Simulation summary

Formula	Symmetry	System	Functional	Remark	Result
InWZr2	P4/mmm	-	r²SCAN	-	ε′(633 nm) 12; imaginary part of the dielectric function at 633 nm 22
Cu4CrS4	I-42m	-	r²SCAN	-	V_zz(Cr) 0.49 ×10²¹ V/m²; EFG asymmetry (Cr) 0.00; modulus of the chromium nuclear quadrupole coupling e²Qq/h 1.76 MHz; frequency of the uppermost Cr NQR line 0.882 MHz; V_zz(S) 2.27 ×10²¹ V/m²; EFG asymmetry (S) 0.13
KPt2S3	R-3m	Pt vacancy, site 9e at 0.5 0 0	r2SCAN with HSE06 band edges	further charges may be stable	(+1/+2) defect level above the top of the valence band 0.37 eV; (+1/+2) defect level below the bottom of the conduction band 1.74 eV; (0/+1) defect level above the top of the valence band 0.58 eV; (0/+1) defect level below the bottom of the conduction band 1.53 eV
Hg3Tl2S2	Cmmm	-	r2SCAN+rVV10	-	effective mass of holes in the b direction 0.33 mₑ; effective hole mass along the crystallographic c axis 0.49 mₑ; hole effective mass along a 0.57 mₑ
Zr2LiN3	Immm	-	r²SCAN	-	electron effective mass m_n* (density of states) 0.47 mₑ; 300 K effective density of conduction-band states N_C 8.1e+18 per cm³; splitting between the lowest and second-lowest conduction bands 1.70 eV; hole effective mass m_h* 0.46 mₑ; density of states effective mass of holes 1.1 mₑ; effective valence band density of states (300 K) 3.1e+19 per cm³
UCe3Rb4Se8	R-3m	-	r2SCAN+rVV10	-	magnetic moment at the Ce site 1.03 μB; magnetic moment at the U site 2.70 μB
ordered Ga0.5Al0.5Sb	Pmm2	-	DD-r2SCANH	-	calculated band gap E_g 1.29 eV
Sn3CdSr2	Cm	-	PBEsol	-	volume 29.1 Å³ per atom